1. Ga7AlP8 (space group F-43m, #216): r2SCAN maximum squared thickness-shear coupling factor 0.2 %, max. e31,f (clamped film) 0.12 C/m², maximum energy harvesting figure of merit 0.2 GPa
2. KTbP4O12 (space group P21, #4): r2SCAN maximum squared thickness-shear coupling factor 2.0 %, max. e31,f (clamped film) 0.37 C/m², maximum energy harvesting figure of merit 2.1 GPa
3. GeSiON2 (space group P21, #4): r2SCAN maximum squared thickness-shear coupling factor 2.0 %, max. e31,f (clamped film) 0.37 C/m², maximum energy harvesting figure of merit 2.6 GPa
4. VRuAs (space group F-43m, #216): r2SCAN maximum squared thickness-shear coupling factor 8.0 %, max. e31,f (clamped film) 1.89 C/m², maximum energy harvesting figure of merit 8.7 GPa
5. Nd3FeO6 (space group Cmc21, #36): r2SCAN+U and HSE06 maximum squared thickness-shear coupling factor 1.1 %, max. e31,f (clamped film) 0.31 C/m², maximum energy harvesting figure of merit 0.75 GPa
6. YFeSbO6 (space group P312): r2SCAN+U and PBEsol+U maximum squared thickness-shear coupling factor 1.6 %, max. e31,f (clamped film) 0.63 C/m², maximum energy harvesting figure of merit 2.4 GPa
7. Ag3BiS3 (space group R3c): r2SCAN maximum squared thickness-shear coupling factor 11.8 %, max. e31,f (clamped film) 0.55 C/m²
8. Zn5SeS4 (space group P3m1, #156): r2SCAN maximum squared thickness-shear coupling factor 0.5 %, max. e31,f (clamped film) 0.17 C/m², maximum energy harvesting figure of merit 0.35 GPa